First-principles data

* Ho3Er3Ta4B20 (space group Cmmm): r²SCAN+rVV10 (remark: 4f moments left out) total magnetic moment per atom 0.00 μ_B/atom